Calculations on Zr3N3TeF (Cmcm) with r²SCAN+rVV10 yield a conventional cell volume (32 atoms) of 512.0 Å³ and a volume per atom of 16.00 Å³.
Calculations on 3C-SiC (F-43m) with DFT-LDA yield a conventional cell volume of 81.06 Å³ and a number of formula units Z of 4.
With GGA-PBEsol, we obtain for YGaN2 (P-4m2) a conventional cell volume of 57.79 Å³ and a number of formula units Z of 1.
Calculations on SrCF (C2/m) with GGA-PBEsol yield a conventional cell volume of 207.9 Å³ and a number of formula units Z of 4.
With GGA-PBE, we obtain for D022 NbAl3 (I4/mmm) a conventional cell volume of 128.3 Å³ and a number of formula units Z of 2.
Calculations on Nb4CN (I-4m2) with PET-OMAD-S (machine-learned potential) yield a conventional cell volume of 164.8 Å³ and a number of atoms in the cell of 12.
With GGA-PBEsol, we obtain for Ga3Al3P5As (P3m1) a conventional cell volume (Z = 1) of 248.1 Å³.
With GGA-PBEsol, we obtain for Cd2SSe (P4/mmm) a conventional cell volume (4 atoms) of 84.50 Å³.
Calculations on Cu2ZnS2 (I-42d) with r²SCAN+rVV10 yield a conventional cell volume of 369.8 Å³, a number of formula units Z of 4 and a volume per atom of 18.49 Å³.
Calculations on BiSbSTe2 (C2/m) with PET-OMat-S+D3(BJ) (machine-learned potential) yield a conventional cell volume (Z = 4) of 598.4 Å³.
Calculations on SiP2N4S (P21/c) with r²SCAN+rVV10 yield a conventional cell volume (64 atoms) of 823.0 Å³ and a volume per atom of 12.86 Å³.
Calculations on BaAu6Si2 (P4/mmm) with r2SCAN meta-GGA yield a conventional cell volume of 177.6 Å³ and a number of atoms in the cell of 9.
Calculations on Pb2SSe (R-3m) with PET-OMAD-S (machine-learned potential) yield a conventional cell volume (hexagonal axes, 12 atoms) of 324.6 Å³ and a volume per atom of 27.05 Å³.
With r2SCAN meta-GGA, we obtain for PtPdAgSi (P4mm) a conventional cell volume of 59.92 Å³ and a number of atoms in the cell of 4.
With DFT-LDA, we obtain for diamond (C) a conventional cell volume (8 atoms) of 44.04 Å³.
With GGA-PBEsol, we obtain for Ga7P2As5 (R3m) a conventional cell volume (hexagonal axes, Z = 3) of 919.9 Å³.
Calculations on SrCrO3 (P4/mmm) with r²SCAN+U yield a conventional cell volume of 111.4 Å³, a number of formula units Z of 2 and a volume per atom of 11.14 Å³.
Calculations on Zr2TiRh9 (P-3m1) with r2SCAN meta-GGA yield a conventional cell volume of 177.2 Å³ and a number of formula units Z of 1.
Calculations on Ba3P2O2Te6 (P-3m1) with GGA-PBEsol yield a conventional cell volume of 424.8 Å³ and a number of atoms in the cell of 13.
Calculations on Sc4Hf3N8 (R-3m) with r2SCAN meta-GGA yield a conventional cell volume (hexagonal axes) of 543.1 Å³ and a number of atoms in the cell of 45.
With r²SCAN+rVV10, we obtain for Hg2Mo3I8 (P-1) a conventional cell volume of 891.8 Å³ and a number of atoms in the cell of 26.
With r2SCAN meta-GGA, we obtain for BaLuLiTe3 (P21/m) a conventional cell volume of 399.2 Å³ and a number of atoms in the cell of 12.
With r2SCAN meta-GGA, we obtain for tetragonal WB a conventional cell volume of 165.4 Å³ and a number of formula units Z of 8.
Calculations on Co2Mo2Si3Ge (P4mm) with BEEF-vdW yield a conventional cell volume of 102.8 Å³, a number of formula units Z of 1 and a volume per atom of 12.85 Å³.